RbLiS (P4/nmm)
functional: r2SCAN
energy above hull: 0.0 meV/atom
cohesive energy: 3.15 eV/atom
density: 2.93 g/cm³

SrPdF6 (R-3)
functional: r2SCAN
energy above hull: 37 meV/atom
cohesive energy: 3.94 eV/atom
density: 4.21 g/cm³

CsAuBr2Cl (I4/mmm)
functional: r2SCAN+rVV10
energy above hull: 0.0 meV/atom
cohesive energy: 2.90 eV/atom
density: 5.47 g/cm³
formation energy with spin-orbit coupling: -1.124 eV/atom

YCl2F (Immm)
functional: r2SCAN+rVV10
energy above hull: 57 meV/atom
cohesive energy: 5.22 eV/atom
density: 3.05 g/cm³

Cs2Pt(IO3)6 (R-3)
functional: r2SCAN
energy above hull: 0.0 meV/atom
cohesive energy: 3.02 eV/atom
density: 5.43 g/cm³
formation energy with spin-orbit coupling: -0.580 eV/atom

CsAg2BiCl6 (R3)
functional: r2SCAN+rVV10
energy above hull: 42 meV/atom
cohesive energy: 2.99 eV/atom
density: 4.52 g/cm³
formation energy with spin-orbit coupling: -1.191 eV/atom

Tl2PbInBr6 (R3)
functional: r2SCAN+rVV10
energy above hull: 100 meV/atom
cohesive energy: 2.83 eV/atom
density: 5.61 g/cm³

MgMn2(BO3)2 (R3)
functional: r2SCAN+U
energy above hull: 37 meV/atom
density: 3.80 g/cm³